According to r2SCAN+U, CrCoLa2O6 (No. 14) has a maximum phonon frequency of 701 1/cm, an average phonon wavenumber of 337 1/cm, an equivalent Debye temperature for the first phonon frequency moment of 646 K, a width of the widest forbidden frequency range between phonon bands of 66 1/cm, a zero-point vibrational energy of 62.6 meV/atom and a constant-volume specific heat capacity at 298 K of 0.405 J/(g K). According to r2SCAN, beta-PbTeO3 has a maximum phonon frequency of 761 1/cm, a highest Γ-point LO phonon wavenumber of 761 1/cm, an average phonon wavenumber of 274 1/cm, an equivalent Debye temperature for the first phonon frequency moment of 527 K, a width of the widest forbidden frequency range between phonon bands of 235 1/cm and a zero-point vibrational energy of 51.0 meV/atom.